According to HSE06+D3(BJ), C$_{50}$H$_{60}$N$_4$S$_2$ (space group #2) (at 2 GPa) (remark: doubtful: the cell isn't fully relaxed) has a calculated smallest direct gap of 1.206 eV.